Computed values

Experiment gives AlF3 (R-3c) a refractive index of 1.38 (average index). When eta-aluminum fluoride is calculated with r²SCAN, of the electrons alone, at long wavelengths, the birefringence is 0.000 and the index of refraction (n) is 1.300.

When K2SeO3 [P-3] is calculated with HSE06, of the electrons alone, at long wavelengths, the birefringence is 0.053 and the index of refraction (n) is 1.547.

When TlKRb₂Cl₄ [R-3m, rhombohedral] is calculated with r²SCAN, of the electrons alone, at long wavelengths, the birefringence is 0.012 and the index of refraction (n) is 1.756.

When YLi₂KF₆ [Fm-3m, cubic] is calculated with HSE06, of the electrons alone, at long wavelengths, the birefringence is 0.000 and the index of refraction (n) is 1.560.

When CdBi₃O₅I [P2₁, monoclinic] is calculated with r²SCAN, of the electrons alone, at long wavelengths, the birefringence is 0.094 and the index of refraction (n) is 2.327.

We ran r²SCAN, of the electrons alone, at long wavelengths on AlHgS₂ [Pbam, orthorhombic] and found that its birefringence is 0.302 and its index of refraction (n) is 2.481.

When K₂SnB₂O₆ [R-3m, rhombohedral] is calculated with r²SCAN, of the electrons alone, at long wavelengths, the birefringence is 0.120 and the index of refraction (n) is 1.684.

We ran r²SCAN, of the electrons alone, at long wavelengths on BeLiBr₃ [C2/m, monoclinic] and found that its birefringence is 0.031 and its index of refraction (n) is 1.819.

We ran r²SCAN, of the electrons alone, at long wavelengths on ZrNI (zirconium nitride iodide) [Cc, monoclinic] and found that its birefringence is 0.423 and its index of refraction (n) is 2.409.

When SnBaP₂Se₆ [P2₁, monoclinic] is calculated with r²SCAN, of the electrons alone, at long wavelengths, the birefringence is 0.066 and the index of refraction (n) is 2.669.

When CsBrF₄ (cesium tetrafluorobromate) [C2/m, monoclinic] is calculated with HSE06, of the electrons alone, at long wavelengths, the birefringence is 0.196 and the index of refraction (n) is 1.494.

We ran r²SCAN, of the electrons alone, at long wavelengths on Bi₂Te₅O₁₃ [P-1, triclinic] and found that its birefringence is 0.097 and its index of refraction (n) is 2.208.

When LaSCl (lanthanum sulfide chloride) [P4/nmm, tetragonal] is calculated with r²SCAN, of the electrons alone, at long wavelengths, the birefringence is 0.164 and the index of refraction (n) is 2.177.

We ran r²SCAN, of the electrons alone on ordered Ba₀.₅Sr₀.₅Br₂ [Pmc2₁, orthorhombic] and found that its birefringence is 0.007 and its index of refraction (n) is 1.864.

We ran r²SCAN, of the electrons alone, at long wavelengths on Pb3ScF9 [R-3] and found that its birefringence is 0.004 and its index of refraction (n) is 1.758.

We ran r²SCAN, of the electrons alone, at long wavelengths on W₂ScLuN₆ [Cm, monoclinic] and found that its birefringence is 0.422 and its index of refraction (n) is 3.394.

When Ge3TeI2Br2 [P-3m1] is calculated with r²SCAN, of the electrons alone, the birefringence is 0.956 and the index of refraction (n) is 3.117.

When ThCuKTe₃ [Cmcm, orthorhombic] is calculated with r²SCAN, of the electrons alone, at long wavelengths, the birefringence is 0.576.

We ran r²SCAN, of the electrons alone, at long wavelengths on MgSbSe₂I [C2/m, monoclinic] and found that its birefringence is 0.575 and its index of refraction (n) is 2.843.

When Po3TeO9 [R-3] is calculated with r²SCAN, of the electrons alone, at long wavelengths, the birefringence is 0.195 and the index of refraction (n) is 2.346.

When BaMg2Sb2 [P-3m1] is calculated with r²SCAN, of the electrons alone, at long wavelengths, the birefringence is 0.020 and the index of refraction (n) is 2.963.

When RbSbS₂ [C2/c, monoclinic] is calculated with r²SCAN, of the electrons alone, at long wavelengths, the birefringence is 0.750.

We ran r²SCAN, of the electrons alone, at long wavelengths on HfClF₃ [P2₁/m, monoclinic] and found that its birefringence is 0.146 and its index of refraction (n) is 1.658.

When CuNaRbI₃ [Cmcm, orthorhombic] is calculated with r²SCAN, of the electrons alone, the birefringence is 0.077 and the index of refraction (n) is 1.907.